Computed values

In₃Sc₂Y₃ in #193; r2SCAN; root-mean-square Fermi velocity: 1.78 10⁵ m/s
Nb₃As in #82; r2SCAN; root-mean-square Fermi velocity: 1.79 10⁵ m/s
RhCo₃N in #221; r2SCAN; root-mean-square Fermi velocity: 2.77 10⁵ m/s; excess of the majority spin's squared plasma frequency over the minority's: -6.9 eV²
InPt₅Si in #123; r2SCAN; root-mean-square Fermi velocity: 5.51 10⁵ m/s
Cu₂Ti₂CsAs₃ in #115; r2SCAN; root-mean-square Fermi velocity: 2.58 10⁵ m/s; ratio of the middle to the lowest plasma frequency: 4.3
Ga₄Ca₃As in #166; r2SCAN; root-mean-square Fermi velocity: 2.90 10⁵ m/s; ratio of the middle to the lowest plasma frequency: 1.3
CoFeV in #107; r2SCAN; root-mean-square Fermi velocity: 3.62 10⁵ m/s; excess of the majority spin's squared plasma frequency over the minority's: -2.1 eV²
Ir₄OsFe in #123; r2SCAN; root-mean-square Fermi velocity: 4.82 10⁵ m/s